compound & symmetry & method & result \\
\hline
K3NaAg2As2 & Pm & r2SCAN+rVV10 & mh* (∥ c) 1.6 m₀; hole effective mass along the b axis 1.8 m₀; hole effective mass along a* 3.4 m₀ \\
CuAu-I AlAs2Ga & - & r2SCAN & m* of holes parallel to the (001) plane 0.44 m₀; mh* (∥ c) 0.45 m₀ \\
monoclinic C10H11BrO3 & Cc, no. 9 & r2SCAN+rVV10 & hole effective mass at 4° from the a axis 4.5 m₀; hole effective mass at 4° from the c* axis 22 m₀ \\
triclinic BMnO3 & P-1, no. 2 & r2SCAN+U & hole effective mass at 3° from the a axis 0.58 m₀; effective hole mass along a direction 5 degrees from the crystallographic b axis 1.4 m₀; hole effective mass at 3° from the c* axis 27 m₀ \\
rhombohedral manganese thiophosphate (MnPS3) & R-3, no. 148 & r2SCAN+rVV10 & m* of holes parallel to the (001) plane 3.2 m₀; mh* (∥ c) 7.1 m₀ \\
trigonal nickel(II) metavanadate (NiV2O6) & P-31m, no. 162 & r2SCAN+U & m* of holes parallel to the (001) plane 5.5 m₀; mh* (∥ c) 1.8 m₀ \\
hexagonal Ac3Cl3NpO6 & P6_3/m, no. 176 & r2SCAN & m* of holes parallel to the (001) plane 23 m₀; mh* (∥ c) 6.5 m₀ \\
trigonal thallium strontium terbium bromide (TlSrTbBr6) & P-31c, no. 163 & r2SCAN+rVV10 & m* of holes parallel to the (001) plane 0.77 m₀; mh* (∥ c) 0.86 m₀ \\
monoclinic sodium lead magnesium oxide (Na2Pb2MgO6) & C2/m, no. 12 & r2SCAN & hole effective mass along the b axis 2.5 m₀; m*h (7° off [101]) 4.7 m₀; m*h (5° off [10−1]) 13 m₀ \\
rhombohedral rubidium palladium selenide (RbPd2Se3) & R-3m, no. 166 & r2SCAN+rVV10 & m* of holes parallel to the (001) plane 1.3 m₀; mh* (∥ c) 7.0 m₀ \\
C14H15NO2S2 & P21 & r2SCAN+rVV10 & hole effective mass along the b axis 8.0 m₀; hole effective mass at 5° from the a axis 45 m₀ \\
NaLuSe2 & R-3m & r2SCAN+rVV10 & m* of holes parallel to the (001) plane 0.47 m₀; mh* (∥ c) 3.4 m₀ \\
BaFe2(PO4)2 & P1 & r2SCAN+U & mh* along a 5.1 m₀ \\
Na4LiV3O8 & C2/m & r2SCAN+U & hole effective mass at 6° from the a axis 1.7 m₀; hole effective mass along the b axis 4.6 m₀; hole effective mass at 6° from the c* axis 9.4 m₀ \\
orthorhombic dipotassium tetrafluoroberyllate (K2BeF4) & Pnma, no. 62 & r2SCAN & mh* along a 13 m₀; hole effective mass along the b axis 13 m₀; mh* (∥ c) 21 m₀ \\
orthorhombic bismuthyl iodate (BiO(IO3)) & Pca2_1, no. 29 & r2SCAN+rVV10 & mh* along a 2.4 m₀; mh* (∥ c) 3.8 m₀; hole effective mass along the b axis 24 m₀ \\
triclinic C12H14N2O5 & P-1, no. 2 & r2SCAN+rVV10 & hole effective mass along the b axis 8.8 m₀; effective hole mass along a direction tilted 9° from the normal to the b–c plane 20 m₀ \\
RbSn2(PO4)3 & R-3 & r2SCAN & m* of holes parallel to the (001) plane 21 m₀; mh* (∥ c) 17 m₀ \\
triclinic C18F10S2 & P-1, no. 2 & r2SCAN+rVV10 & effective mass of holes at 15° to the ac-plane normal 2.1 m₀; hole effective mass at 15° from the a axis 9.0 m₀ \\
monoclinic C16H16BrNO5 & P2_1, no. 4 & r2SCAN+rVV10 & hole effective mass along the b axis 1.4 m₀ \\
Tl4UO5 & I4/m & r2SCAN & m* of holes parallel to the (001) plane 1.1 m₀; mh* (∥ c) 0.91 m₀ \\
Ag2NpBr5 & P1 & r2SCAN+rVV10 & hole effective mass at 4° from the a axis 4.3 m₀; m*h (7° off [1−1−1]) 12 m₀; m*h (6° off [01−1]) 49 m₀ \\
monoclinic cesium copper nickel fluoride (Cs2Cu2NiF6) & C2/m, no. 12 & r2SCAN+U & mh* along a 20 m₀; hole effective mass along the b axis 45 m₀ \\
triclinic thallium strontium iron bromide (TlSrFe2Br8) & P1, no. 1 & r2SCAN+U+rVV10 & m*h (5° off [1−10]) 5.7 m₀; m*h (7° off [110]) 20 m₀ \\